| Crystal | Space group | Theory | Result |
|---|---|---|---|
| Ge6Mn6Sc | No. 191 | DFT (r2SCAN) | cell volume V (13 atoms) 184.0 Å³ |
| Ca4O5Sr | No. 12 | DFT (r2SCAN) | unit-cell volume 289.2 Å³; number of formula units Z 2 |
| AlF6Nd | No. 148 | DFT (r2SCAN) | unit cell volume (hexagonal axes, 24 atoms) 350.2 Å³ |
| LiMg6FeO8 | P4/mmm | PBE+U | unit cell volume 151.0 Å³; number of formula units Z 1 |
| CsZnAsSe4 | I-4 | DFT (r2SCAN) | cell volume V (Z = 2) 458.4 Å³ |
| Li2MgO4Zr | No. 119 | PET-MAD-S 1.6 (machine-learned potential) | unit cell volume (16 atoms) 159.0 Å³ |
| BeCo2Ni3 | No. 123 | DFT (r2SCAN) | cell volume V (Z = 1) 60.00 Å³ |
| Ag4As2Ba3Sb2Sr | No. 8 | DFT (PBEsol) | volume of the unit cell 669.8 Å³; number of formula units Z 2 |